{"compound": "WCo10B3", "space_group": "Fm-3m", "method": "DFT (r2SCAN)", "Co–B nearest-neighbor distance [angstrom]": 2.06, "W–Co nearest-neighbor distance [angstrom]": 2.37}
{"compound": "Sr2CoPoO6", "space_group": "P21/c, monoclinic", "method": "r2SCAN+U", "Po–O nearest-neighbor distance [angstrom]": 2.05, "Co–O nearest-neighbor distance [angstrom]": 2.08, "Sr–O nearest-neighbor distance [angstrom]": 2.52}
{"compound": "AgSnO(PO4)", "space_group": "C2/c", "method": "DFT (r2SCAN)", "P–O nearest-neighbor distance [angstrom]": 1.54, "Sn–O nearest-neighbor distance [angstrom]": 1.95, "Ag–O nearest-neighbor distance [angstrom]": 2.23}
{"compound": "Rb2DyYTe4", "space_group": "P2/m, monoclinic", "method": "r2SCAN+rVV10", "Dy–Te nearest-neighbor distance [angstrom]": 3.09, "Y–Te nearest-neighbor distance [angstrom]": 3.10, "Rb–Te nearest-neighbor distance [angstrom]": 3.61}
{"compound": "La3Mo4O16F", "space_group": "P-1", "method": "DFT (r2SCAN)", "Mo–O nearest-neighbor distance [angstrom]": 1.74, "La–O nearest-neighbor distance [angstrom]": 2.41, "La–F nearest-neighbor distance [angstrom]": 2.44}
{"compound": "RuV2Te6", "space_group": "C2/c, monoclinic", "method": "r2SCAN+rVV10", "Ru–Te nearest-neighbor distance [angstrom]": 2.65, "V–Te nearest-neighbor distance [angstrom]": 2.65}
{"compound": "Ru2Ir", "space_group": "Cm, monoclinic", "method": "DFT (r2SCAN)", "Ru–Ir nearest-neighbor distance [angstrom]": 2.65, "NN Ru–Ru separation [angstrom]": 2.65}
{"compound": "ordered Cd0.5Zn0.5O", "space_group": "Pmn21, orthorhombic", "method": "DFT (r2SCAN)", "Zn–O nearest-neighbor distance [angstrom]": 1.96, "Cd–O nearest-neighbor distance [angstrom]": 2.18}
{"compound": "Zr4Co2Ga5", "space_group": "P2/m", "method": "DFT (r2SCAN)", "NN Co–Co separation [angstrom]": 2.56, "Co–Ga nearest-neighbor distance [angstrom]": 2.56, "Zr–Co nearest-neighbor distance [angstrom]": 2.60, "NN Ga–Ga separation [angstrom]": 2.65}
{"compound": "Cu5AlSi", "space_group": "Cmcm, orthorhombic", "method": "DFT (r2SCAN)", "Cu–Al nearest-neighbor distance [angstrom]": 2.35, "Cu–Si nearest-neighbor distance [angstrom]": 2.36}
{"compound": "Ag2PbCuBr6", "space_group": "P1, triclinic", "method": "r2SCAN+U+rVV10", "Cu–Br nearest-neighbor distance [angstrom]": 2.48, "Ag–Br nearest-neighbor distance [angstrom]": 2.70, "Pb–Br nearest-neighbor distance [angstrom]": 2.94}
{"compound": "Ba4GaBi8", "space_group": "Pmm2", "method": "r2SCAN+rVV10", "Ga–Bi nearest-neighbor distance [angstrom]": 2.85, "NN Bi–Bi separation [angstrom]": 3.14, "Ba–Bi nearest-neighbor distance [angstrom]": 3.53, "Ba–Ga nearest-neighbor distance [angstrom]": 3.74}
{"compound": "AcAg2InF8", "space_group": "P2/m, monoclinic", "method": "DFT (r2SCAN)", "In–F nearest-neighbor distance [angstrom]": 2.09, "Ag–F nearest-neighbor distance [angstrom]": 2.43, "Ac–F nearest-neighbor distance [angstrom]": 2.46}
{"compound": "Fe3NiPt12", "space_group": "P4/mmm, tetragonal", "method": "DFT (r2SCAN)", "Fe–Pt nearest-neighbor distance [angstrom]": 2.69, "Ni–Pt nearest-neighbor distance [angstrom]": 2.74, "NN Pt–Pt separation [angstrom]": 2.74}
{"compound": "Sr6(BP4O16)(PO4)", "space_group": "I-4c2, tetragonal", "method": "DFT (r2SCAN)", "B–O nearest-neighbor distance [angstrom]": 1.46, "P–O nearest-neighbor distance [angstrom]": 1.51, "Sr–O nearest-neighbor distance [angstrom]": 2.43}
{"compound": "MnInTiTe3", "space_group": "P21/m, monoclinic", "method": "r2SCAN+rVV10", "Mn–Te nearest-neighbor distance [angstrom]": 2.63, "Ti–Te nearest-neighbor distance [angstrom]": 2.83, "In–Te nearest-neighbor distance [angstrom]": 3.34}
{"compound": "LaErO3", "space_group": "Pnma, orthorhombic", "method": "DFT (r2SCAN)", "Er–O nearest-neighbor distance [angstrom]": 2.22, "La–O nearest-neighbor distance [angstrom]": 2.37}
{"compound": "Mn5Ga", "space_group": "Cmmm", "method": "DFT (r2SCAN)", "NN Mn–Mn separation [angstrom]": 2.67, "Mn–Ga nearest-neighbor distance [angstrom]": 2.69}
{"compound": "K2Np3O8(TeO3)2", "space_group": "P-1, triclinic", "method": "r2SCAN+U", "Np–O nearest-neighbor distance [angstrom]": 1.78, "Te–O nearest-neighbor distance [angstrom]": 1.87, "K–O nearest-neighbor distance [angstrom]": 2.76}
{"compound": "La2ScZn3Ga4", "space_group": "P-4m2", "method": "DFT (r2SCAN)", "Zn–Ga nearest-neighbor distance [angstrom]": 2.48, "Sc–Ga nearest-neighbor distance [angstrom]": 2.71, "La–Zn nearest-neighbor distance [angstrom]": 3.30}
{"compound": "Sc5AgGa4", "space_group": "P4/mmm, tetragonal", "method": "DFT (r2SCAN)", "Sc–Ga nearest-neighbor distance [angstrom]": 2.88, "Sc–Ag nearest-neighbor distance [angstrom]": 2.95}
{"compound": "HfGeO4", "space_group": "I41/amd", "method": "DFT (r2SCAN)", "Ge–O nearest-neighbor distance [angstrom]": 1.74, "Hf–O nearest-neighbor distance [angstrom]": 2.11}
{"compound": "Fr2NaEuBr6", "space_group": "Fm-3m, cubic", "method": "r2SCAN+rVV10", "Eu–Br nearest-neighbor distance [angstrom]": 2.83, "Na–Br nearest-neighbor distance [angstrom]": 2.85, "Fr–Br nearest-neighbor distance [angstrom]": 4.01}
{"compound": "Pt2Ga", "space_group": "Pnma, orthorhombic", "method": "DFT (r2SCAN)", "Pt–Ga nearest-neighbor distance [angstrom]": 2.55}
{"compound": "Ba2SrWO6", "space_group": "Fm-3m, cubic", "method": "DFT (r2SCAN)", "W–O nearest-neighbor distance [angstrom]": 1.92, "Sr–O nearest-neighbor distance [angstrom]": 2.38, "Ba–O nearest-neighbor distance [angstrom]": 3.05}
{"compound": "AgHg3SbO6", "space_group": "R-3c", "method": "DFT (r2SCAN)", "Sb–O nearest-neighbor distance [angstrom]": 2.00, "Hg–O nearest-neighbor distance [angstrom]": 2.03, "Ag–O nearest-neighbor distance [angstrom]": 2.55}
{"compound": "Cu2GaTeSe2", "space_group": "Cc, monoclinic", "method": "DFT (r2SCAN)", "Cu–Se nearest-neighbor distance [angstrom]": 2.37, "Ga–Se nearest-neighbor distance [angstrom]": 2.42, "Cu–Te nearest-neighbor distance [angstrom]": 2.52}
{"compound": "C8H14O10S2", "space_group": "P21, monoclinic", "method": "r2SCAN+rVV10", "H–O nearest-neighbor distance [angstrom]": 0.97, "C–H nearest-neighbor distance [angstrom]": 1.09, "C–O nearest-neighbor distance [angstrom]": 1.21, "O–S nearest-neighbor distance [angstrom]": 1.43}
{"compound": "Cs6NpO6", "space_group": "R-3, rhombohedral", "method": "r2SCAN+U", "Np–O nearest-neighbor distance [angstrom]": 2.10, "Cs–O nearest-neighbor distance [angstrom]": 2.84}
{"compound": "Cu3SiTe4", "space_group": "I-42m", "method": "r2SCAN+rVV10", "Cu–Te nearest-neighbor distance [angstrom]": 2.53, "Si–Te nearest-neighbor distance [angstrom]": 2.56}
{"compound": "YAuIn3", "space_group": "I4mm, tetragonal", "method": "DFT (r2SCAN)", "Au–In nearest-neighbor distance [angstrom]": 2.61, "Y–Au nearest-neighbor distance [angstrom]": 3.30}
{"compound": "InI3", "space_group": "C2/c", "method": "r2SCAN+rVV10", "In–I nearest-neighbor distance [angstrom]": 2.69}